Simulation summary

α-PbO2-type silica by the RPA on formation and cohesion (on r²SCAN's orbitals) => formation energy in the random phase approximation -2.89 eV atom⁻¹, RPA atomization energy per atom 6.01 eV atom⁻¹; vs measured: SiO2 (alpha, P3121): formation enthalpy = -910.94 kJ/mol (298 K); SiO2 (quartz, P3121): cohesive energy = 1851 kJ/mol (0 K)
dinickel nitride in P4/mmm by the RPA on formation and cohesion (on r²SCAN's orbitals) => formation energy in the random phase approximation 0.20 eV atom⁻¹, RPA atomization energy per atom 4.23 eV atom⁻¹